First-principles data

- HfRu2Sb2 (I4/mmm): DFT-PBEsol unit cell volume 194.5 Å³, number of atoms in the cell 10